r²SCAN gives PdSiTi (P63mc, no. 186) a cell volume V (6 atoms) of 91.15 Å³. r²SCAN+D4 gives Cl2HLuO (C2/m, no. 12) a volume of the unit cell (Z = 4) of 430.2 Å³.